## Zr3C [Immm]
LDA results
unit-cell volume: 146.1 Å³
number of atoms in the cell: 8